compound & symmetry & functional & cell volume V (12 atoms) [Å³] \\
\hline
ScAl2N3 & P63mc & PBEsol & 139.8 \\